Calculated properties

Crystal  Symmetry  Case  Theory  Result
alpha-Hf2O(PO4)2  C2/m  -  r2SCAN meta-GGA  phonon free energy at 50 K 90 meV atom⁻¹; phonon free energy at 100 K 88 meV atom⁻¹; phonon free energy at 200 K 80 meV atom⁻¹; phonon free energy at 298 K 66 meV atom⁻¹; phonon free energy at 600 K -10 meV atom⁻¹; phonon free energy at 1000 K -161 meV atom⁻¹
orthorhombic Tm2S3  Pnma  -  r2SCAN meta-GGA  incompressibility 89 GPa
monoclinic Na23Sb7S31  C2  -  HSE06 hybrid DFT  calculated smallest valence-to-conduction band separation at the same k-point 2.15 eV
Pa2H2SeS  P-3m1  -  r2SCAN meta-GGA  D(E_F) 0.63 per eV per atom
cubic BeZn3Te4 (1 1 0) surface  P-43m  -  band alignment in G0W0 (on r2SCAN's bands)  surface ionization energy (G0W0) 6.30 eV; EA (G0W0, most stable surface) 3.14 eV
orthorhombic C2H8N2S2Zn2  Pbca  -  r2SCAN+rVV10  Bader volume averaged over N sites 13.0 Å3; Bader volume averaged over H sites 5.3 Å3; Bader volume averaged over Zn sites 12.7 Å3; Bader volume averaged over C sites 7.7 Å3; Bader volume averaged over S sites 28.4 Å3
ZrHfO4  Pc  Ti-F pair (Ti_Hf–F_O), ordered mixed crystal  HSE06 hybrid DFT  pairing energy (Fermi energy at mid-gap, energy released on pairing) 0.16 eV; pairing energy (Fermi energy at the conduction band edge, energy released on pairing) 0.18 eV; pairing energy (neutral pair from neutral constituents, energy released on pairing) 2.06 eV
monoclinic Fe3Si4 (0 0 1) surface  C2/m  13.3 Å slab  PBEsol+DMFT  largest long-lived d-shell local moment in the paramagnetic state 1.080 Bohr magnetons; largest equal-time local magnetic moment of any d shell 1.913 Bohr magnetons; effective mass enhancement 1.952
monoclinic PIO4  C2/c  -  r2SCAN shifted to the HSE06 gap  absorption threshold for vertical transitions at α = 1 μm⁻¹ 4.31 eV; calculated onset–gap separation (E_onset − E_gap) 0.28 eV; absorption threshold for vertical transitions at α = 10 μm⁻¹ 5.08 eV; direct contribution to the absorption coefficient at 589 nm 0.00 per μm; photovoltaic efficiency limit of a 0.5 μm film from direct optical transitions 0.0 %
lithium niobate-type ZnGeO3  -  -  r2SCAN+D3(BJ)-ATM  lowest optical phonon frequency at Γ (imaginary shown as negative) 126.7 cm-1; average electronic part of the relative permittivity 4.271; isotropically averaged refractive index n(λ → ∞) 2.067; optical anisotropy Δn (n_e − n_o) -0.026
cubic GaBiBa2O6 (3 1 1) surface  Fm-3m  alternative termination  r2SCAN meta-GGA  surface energy 0.91 J/m²
hexagonal V2Nb3N6  P63/mcm  -  PBEsol+DMFT at 600 K with a fixed double counting  percentage of magnetic-ion-derived states at the poorer edge of the DMFT gap E_g, reported as 0 if E_g is zero or set by a wide band 0.00 %
Hf3NbC2N2  R3m  on the lattice of Ti3NbC2N2  r2SCAN+D3(BJ)+SOC  D(E) averaged from about 0.2 eV below to about 0.2 eV above E_F 0.234 states/eV per atom
rhombohedral Ta4V3  R-3  -  r2SCAN meta-GGA  crystal density 12.90 g/cm³; average nearest-neighbour interatomic distance 2.712 Å; a-axis length 11.92 Å; unit cell dimension c 5.504 Å; average of the 8 shortest interatomic distances from the Ta site 2.762 Å
γ-CuTi-type AgZr  -  -  r2SCAN meta-GGA  D(E_F) 0.32 per eV per atom
trigonal GdLi3Sb2  P-3m1  calculated at 600 K  r2SCAN meta-GGA  cubic anharmonic force as a percentage of the harmonic force at classical thermal displacements 28; 4ph percentage of the scattering rate of heat-carrying modes 24; percentage contribution of tunneling to thermal conductivity 7